Ti2Au [I4/mmm] by r²SCAN (remark: metallic, and in good metals electrons carry most of the heat) => bulk-to-shear modulus ratio 2.48, longitudinal sound velocity 4.87 km/s, transverse elastic wave velocity v_t 2.49 km/s, Debye velocity 2.79 km/s, Debye temperature 324 K, glass limit of κ_lat 0.83 W/(m·K)
In4AsP3 [Amm2] by r²SCAN+rVV10 => bulk-to-shear modulus ratio 2.09, longitudinal sound velocity 4.72 km/s, transverse elastic wave velocity v_t 2.55 km/s, Debye velocity 2.85 km/s, Debye temperature 286 K, glass limit of κ_lat 0.62 W/(m·K)
CNi2Ti4 [Fd-3m, no. 227] by r²SCAN (remark: metallic, and in good metals electrons carry most of the heat) => bulk-to-shear modulus ratio 2.03, longitudinal sound velocity 7.23 km/s, transverse elastic wave velocity v_t 3.94 km/s, Debye velocity 4.39 km/s, Debye temperature 555 K, glass limit of κ_lat 1.5 W/(m·K)
La6S2SeTe3 [C2/m, no. 12] by r²SCAN+rVV10 (remark: metallic, and in good metals electrons carry most of the heat) => bulk-to-shear modulus ratio 2.04, longitudinal sound velocity 4.26 km/s, transverse elastic wave velocity v_t 2.32 km/s, Debye velocity 2.59 km/s, Debye temperature 248 K, glass limit of κ_lat 0.51 W/(m·K)
Hf2RhZr3 [Cmmm, no. 65] by r²SCAN (remark: metallic, and in good metals electrons carry most of the heat) => bulk-to-shear modulus ratio 2.32, longitudinal sound velocity 4.24 km/s, transverse elastic wave velocity v_t 2.22 km/s, Debye velocity 2.48 km/s, Debye temperature 268 K, glass limit of κ_lat 0.63 W/(m·K)
GaMnO3 [Cmcm, no. 63] by r²SCAN+U => bulk-to-shear modulus ratio 2.34, longitudinal sound velocity 7.30 km/s, transverse elastic wave velocity v_t 3.81 km/s, Debye velocity 4.26 km/s, Debye temperature 580 K, glass limit of κ_lat 1.7 W/(m·K)
Sn2AsP [R-3m] by r²SCAN (remark: metallic, and in good metals electrons carry most of the heat) => bulk-to-shear modulus ratio 1.66, longitudinal sound velocity 4.68 km/s, transverse elastic wave velocity v_t 2.71 km/s, Debye velocity 3.00 km/s, Debye temperature 317 K, glass limit of κ_lat 0.70 W/(m·K)
CoLa4Sn2 [P2_1/m, no. 11] by r²SCAN (remark: metallic, and in good metals electrons carry most of the heat) => bulk-to-shear modulus ratio 2.34, longitudinal sound velocity 3.23 km/s, transverse elastic wave velocity v_t 1.68 km/s, Debye velocity 1.88 km/s, Debye temperature 178 K, glass limit of κ_lat 0.37 W/(m·K)
BaLaPt2Zn2 [P-3m1] by r²SCAN (remark: metallic, and in good metals electrons carry most of the heat) => bulk-to-shear modulus ratio 4.92, longitudinal sound velocity 3.09 km/s, transverse elastic wave velocity v_t 1.23 km/s, Debye velocity 1.40 km/s, Debye temperature 144 K, glass limit of κ_lat 0.37 W/(m·K)
Ag3CaMg2 [P4/mmm, no. 123] by r²SCAN (remark: metallic, and in good metals electrons carry most of the heat) => bulk-to-shear modulus ratio 2.60, longitudinal sound velocity 3.92 km/s, transverse elastic wave velocity v_t 1.98 km/s, Debye velocity 2.22 km/s, Debye temperature 242 K, glass limit of κ_lat 0.59 W/(m·K)
Sc4Ge2C [I4/mmm] by r²SCAN (remark: metallic, and in good metals electrons carry most of the heat) => bulk-to-shear modulus ratio 1.42, longitudinal sound velocity 6.69 km/s, transverse elastic wave velocity v_t 4.03 km/s, Debye velocity 4.46 km/s, Debye temperature 497 K, glass limit of κ_lat 1.2 W/(m·K)
C18H28MnN6O2S2 [P-1] by r²SCAN+rVV10 => bulk-to-shear modulus ratio 2.30, longitudinal sound velocity 3.66 km/s, transverse elastic wave velocity v_t 1.92 km/s, Debye velocity 2.15 km/s, Debye temperature 300 K, glass limit of κ_lat 0.92 W/(m·K)
CoRh6V2 [Fmmm, no. 69] by r²SCAN (remark: metallic, and in good metals electrons carry most of the heat) => bulk-to-shear modulus ratio 2.19, longitudinal sound velocity 6.07 km/s, transverse elastic wave velocity v_t 3.23 km/s, Debye velocity 3.61 km/s, Debye temperature 454 K, glass limit of κ_lat 1.2 W/(m·K)
C14H15ClO2S [P-1, no. 2] by r²SCAN+rVV10 => bulk-to-shear modulus ratio 2.10, longitudinal sound velocity 3.76 km/s, transverse elastic wave velocity v_t 2.03 km/s, Debye velocity 2.27 km/s, Debye temperature 321 K, glass limit of κ_lat 0.98 W/(m·K)
Mg2SSe [R-3m, no. 166] by r²SCAN => bulk-to-shear modulus ratio 1.42, longitudinal sound velocity 6.36 km/s, transverse elastic wave velocity v_t 3.83 km/s, Debye velocity 4.24 km/s, Debye temperature 473 K, glass limit of κ_lat 1.1 W/(m·K)
Y2AuAl [Amm2] by r²SCAN (remark: metallic, and in good metals electrons carry most of the heat) => bulk-to-shear modulus ratio 2.19, longitudinal sound velocity 4.22 km/s, transverse elastic wave velocity v_t 2.25 km/s, Debye velocity 2.51 km/s, Debye temperature 258 K, glass limit of κ_lat 0.58 W/(m·K)
Ca2FeRh2 [Immm] by r²SCAN (remark: metallic, and in good metals electrons carry most of the heat) => bulk-to-shear modulus ratio 2.58, longitudinal sound velocity 4.75 km/s, transverse elastic wave velocity v_t 2.40 km/s, Debye velocity 2.69 km/s, Debye temperature 296 K, glass limit of κ_lat 0.72 W/(m·K)
FRbSe2Th [P2_1/m, no. 11] by r²SCAN+rVV10 => bulk-to-shear modulus ratio 2.31, longitudinal sound velocity 2.78 km/s, transverse elastic wave velocity v_t 1.45 km/s, Debye velocity 1.63 km/s, Debye temperature 155 K, glass limit of κ_lat 0.32 W/(m·K)
Pd2RhY3 [P4/mmm, no. 123] by r²SCAN (remark: metallic, and in good metals electrons carry most of the heat) => bulk-to-shear modulus ratio 3.28, longitudinal sound velocity 4.32 km/s, transverse elastic wave velocity v_t 2.01 km/s, Debye velocity 2.27 km/s, Debye temperature 245 K, glass limit of κ_lat 0.61 W/(m·K)
Cu2RhZn5 [I4/mmm, no. 139] by r²SCAN (remark: metallic, and in good metals electrons carry most of the heat) => bulk-to-shear modulus ratio 2.62, longitudinal sound velocity 4.91 km/s, transverse elastic wave velocity v_t 2.47 km/s, Debye velocity 2.77 km/s, Debye temperature 351 K, glass limit of κ_lat 0.99 W/(m·K)
Sr2Mg16Zn [R3m] by r²SCAN (remark: metallic, and in good metals electrons carry most of the heat) => bulk-to-shear modulus ratio 1.48, longitudinal sound velocity 5.49 km/s, transverse elastic wave velocity v_t 3.27 km/s, Debye velocity 3.62 km/s, Debye temperature 368 K, glass limit of κ_lat 0.78 W/(m·K)
C12H13BrO2 [C2, no. 5] by r²SCAN+rVV10 => bulk-to-shear modulus ratio 2.66, longitudinal sound velocity 3.34 km/s, transverse elastic wave velocity v_t 1.67 km/s, Debye velocity 1.88 km/s, Debye temperature 264 K, glass limit of κ_lat 0.83 W/(m·K)
La2MgAg [P4/mmm] by r²SCAN (remark: metallic, and in good metals electrons carry most of the heat) => bulk-to-shear modulus ratio 2.09, longitudinal sound velocity 3.50 km/s, transverse elastic wave velocity v_t 1.89 km/s, Debye velocity 2.11 km/s, Debye temperature 203 K, glass limit of κ_lat 0.42 W/(m·K)
CoPdSc2 [P4/mmm, no. 123] by r²SCAN (remark: metallic, and in good metals electrons carry most of the heat) => bulk-to-shear modulus ratio 2.04, longitudinal sound velocity 5.41 km/s, transverse elastic wave velocity v_t 2.95 km/s, Debye velocity 3.29 km/s, Debye temperature 383 K, glass limit of κ_lat 0.96 W/(m·K)
TiRh5P [P4/mmm] by r²SCAN (remark: metallic, and in good metals electrons carry most of the heat) => bulk-to-shear modulus ratio 2.11, longitudinal sound velocity 6.34 km/s, transverse elastic wave velocity v_t 3.41 km/s, Debye velocity 3.81 km/s, Debye temperature 471 K, glass limit of κ_lat 1.3 W/(m·K)
IrLaNi4 [Cmmm, no. 65] by r²SCAN (remark: metallic, and in good metals electrons carry most of the heat) => bulk-to-shear modulus ratio 2.29, longitudinal sound velocity 4.88 km/s, transverse elastic wave velocity v_t 2.56 km/s, Debye velocity 2.86 km/s, Debye temperature 348 K, glass limit of κ_lat 0.93 W/(m·K)
AsPSb2Sr6 [P2_1/c, no. 14] by r²SCAN+rVV10 => bulk-to-shear modulus ratio 2.02, longitudinal sound velocity 3.82 km/s, transverse elastic wave velocity v_t 2.09 km/s, Debye velocity 2.33 km/s, Debye temperature 208 K, glass limit of κ_lat 0.40 W/(m·K)
Br3Sm [Cmcm, no. 63] by r²SCAN+rVV10 => bulk-to-shear modulus ratio 1.75, longitudinal sound velocity 2.90 km/s, transverse elastic wave velocity v_t 1.65 km/s, Debye velocity 1.84 km/s, Debye temperature 178 K, glass limit of κ_lat 0.36 W/(m·K)
Bi3FSr5 [I4/mcm, no. 140] by r²SCAN+rVV10 => bulk-to-shear modulus ratio 1.48, longitudinal sound velocity 3.31 km/s, transverse elastic wave velocity v_t 1.97 km/s, Debye velocity 2.19 km/s, Debye temperature 201 K, glass limit of κ_lat 0.39 W/(m·K)
As2Ni4Zr [P4_2/mnm, no. 136] by r²SCAN (remark: metallic, and in good metals electrons carry most of the heat) => bulk-to-shear modulus ratio 2.61, longitudinal sound velocity 5.74 km/s, transverse elastic wave velocity v_t 2.89 km/s, Debye velocity 3.24 km/s, Debye temperature 409 K, glass limit of κ_lat 1.2 W/(m·K)
Mg2Pd2Si [C2/c, no. 15] by r²SCAN (remark: metallic, and in good metals electrons carry most of the heat) => bulk-to-shear modulus ratio 3.08, longitudinal sound velocity 4.72 km/s, transverse elastic wave velocity v_t 2.25 km/s, Debye velocity 2.53 km/s, Debye temperature 294 K, glass limit of κ_lat 0.78 W/(m·K)
Ba2CeNbO6 [C2/m, no. 12] by r²SCAN+U => bulk-to-shear modulus ratio 2.92, longitudinal sound velocity 5.54 km/s, transverse elastic wave velocity v_t 2.69 km/s, Debye velocity 3.02 km/s, Debye temperature 357 K, glass limit of κ_lat 0.96 W/(m·K)